Simulation summary

r2SCAN predicts that La₄Cu₆MnS₁₀ (lanthanum copper manganese sulfide) [P1̄] has a magnetic moment of 0.00 μB/formula unit.